Calculated properties

formula & space group & functional & result \\
\hline
tetragonal TiNbN & P4/nmm & BEEF-vdW & cell volume V (6 atoms) 77.44 Å³ \\
wurtzite-stannite Cu2HgGeS4 & Pmn21 & HSE06 hybrid DFT & unit-cell volume (Z = 2) 323.4 Å³; volume per atom 20.21 Å³ \\
Na3Zr3In2C2 & P-4m2 & DFT (PBEsol) & volume of the conventional unit cell 194.7 Å³; number of formula units Z 1 \\
Zr3SSe5 & Cm & rev-vdW-DF2 & cell volume V (Z = 2) 445.4 Å³; volume per atom 24.75 Å³ \\
Hf2TaIr5 & Pbam & r2SCAN meta-GGA & conventional cell volume 258.1 Å³; number of formula units Z 2 \\
cubic lithium chloride (LiCl) & Pm$\bar{3}$m & DFT-LDA & conventional cell volume (Z = 1) 32.07 Å³ \\
sillimanite (Al$_2$SiO$_5$) & - & SevenNet-l3i5 (machine-learned potential) & unit cell volume 342.5 Å³; number of formula units Z 4 \\
orthorhombic CsKPo & Pnma & r2SCAN+rVV10 & unit cell volume (12 atoms) 570.4 Å³ \\
2H delafossite copper(I) gallium oxide & - & PBEsol+D3(BJ) & unit cell volume (Z = 2) 87.64 Å³ \\
orthorhombic ZrTa$_2$C & Cmmm & r2SCAN meta-GGA & volume of the conventional unit cell 130.1 Å³; number of formula units Z 2; volume per atom 16.26 Å³ \\
orthorhombic Nb$_2$N$_3$ & Pnma & r2SCAN meta-GGA & volume of the conventional unit cell 199.8 Å³; number of atoms in the cell 20 \\
omega-Nb & P6/mmm & DFT (PBEsol) & unit cell volume 53.57 Å³; number of atoms in the cell 3; volume per atom 17.86 Å³ \\
hexagonal CsLuTe$_2$ & P6$_3$/mmc & r2SCAN+rVV10 & cell volume V (Z = 2) 298.7 Å³ \\
cubic Sr$_2$HfSnO$_6$ & Fm$\bar{3}$m & DFT (PBEsol) & volume of the conventional unit cell 542.4 Å³; number of atoms in the cell 40 \\
tetragonal Au$_5$SiSb & P4/mmm & MACE-MPA-0 (machine-learned potential) & unit cell volume 135.1 Å³; number of atoms in the cell 7; volume per atom 19.29 Å³ \\
monoclinic NiCu$_3$Al & Cm & WC & cell volume V (Z = 2) 118.7 Å³ \\
InS & Fm-3m & DFT (PBEsol) & volume of the unit cell 178.0 Å³; number of formula units Z 4 \\
Sr4BiNbO8 & C2/m & SevenNet-l3i5 (machine-learned potential) & unit cell volume (Z = 2) 470.9 Å³ \\
orthorhombic BaLu$_2$O$_4$ & Pnma & HSE06 hybrid DFT & unit-cell volume 416.9 Å³; number of formula units Z 4 \\
TaW2Co2 & I4/mmm & EAM (force field) & cell volume V 146.6 Å³; number of atoms in the cell 10; volume per atom 14.66 Å³ \\
orthorhombic PtSi & Pnma & rMS-RPBEl & cell volume 119.4 Å³; number of atoms in the cell 8 \\
orthorhombic Sr$_2$AgAuP$_2$ & Pmma & r2SCAN+rVV10 & volume of the unit cell 274.1 Å³; number of atoms in the cell 12; volume per atom 22.84 Å³ \\
Na2Mo4O13 & P-1 & r2SCAN meta-GGA & unit cell volume (19 atoms) 262.6 Å³; volume per atom 13.82 Å³ \\
hexagonal SrAgSn & P$\bar{6}$m2 & r2SCAN meta-GGA & unit-cell volume 83.07 Å³; number of atoms in the cell 3 \\
monoclinic bismuth selenide iodide (BiSeI) & P2$_1$/m & rev-vdW-DF2 & unit-cell volume 213.9 Å³; number of formula units Z 2 \\
monoclinic La$_4$Bi$_2$O$_6$(SO$_4$)Se$_2$ & Pc & r2SCAN meta-GGA & cell volume (38 atoms) 686.7 Å³ \\
TaZrMo2P4 & Pmm2 & r2SCAN meta-GGA & unit-cell volume 126.0 Å³; number of formula units Z 1 \\
LuNiSi3 & Cmmm & vdW-DF2 & unit-cell volume 338.2 Å³; number of formula units Z 4 \\
L10 VIr & - & r2SCAN meta-GGA & unit cell volume 27.46 Å³; number of formula units Z 1 \\
rhombohedral nickel(II) stannate (NiSnO$_3$) & R$\bar{3}$ & r2SCAN+U & volume of the conventional unit cell (hexagonal axes) 334.8 Å³; number of formula units Z 6 \\
hexagonal BaGaGe & P$\bar{6}$m2 & r2SCAN meta-GGA & unit-cell volume 83.10 Å³; number of formula units Z 1 \\
Zr4AuIn3 & P4/mmm & r2SCAN meta-GGA & conventional cell volume 170.4 Å³; number of atoms in the cell 8; volume per atom 21.30 Å³ \\